Computed values

| Formula | Symmetry | Case | Method | Volume [Å³/atom] |
|---|---|---|---|---|
| InAlP2 | P-4m2 | -1.6% uniaxial strain along [110] | GFN1-xTB (tight binding) | 24 |
| triclinic Sb3AsO6 | #2 | - | r2SCAN+rVV10 | 17 |
| KSrTaO4 | P4/nmm | - | DFT (r2SCAN) | 15 |
| monoclinic FeVO3(TeO3) | #6 | - | DFT-PBE | 23 |